| crystal | space group | method | remark | result |
|---|---|---|---|---|
| Al20CaCr2 | Fd-3m | r2SCAN | - | total magnetic moment per formula unit 3.18 μB |
| Al4CoGd | Cmcm | PBEsol | other calculations of this phase find no net moment | magnetic moment 6.99 μB/formula unit |
| Ba2O8Sn3 | C2/m | r2SCAN | - | magnetic moment 0.00 μB per formula unit |
| B2ZnZr2 | P63/mmc | r2SCAN | - | magnetic moment 0.00 μB/formula unit |
| S8TaV2W | Pmm2 | LDA | - | total magnetic moment per formula unit 0.47 μB |
| FePt | Pm-3m | PBEsol | not the ground state | magnetic moment per formula unit 3.40 μB |
| CeFSe | P63/mmc | PBEsol+SOC | another spin order may be lower | net moment 0.91 μB/formula unit |
| LiNd2O3 | Immm | r2SCAN | 4f moments left out | magnetic moment per formula unit 0.00 μB |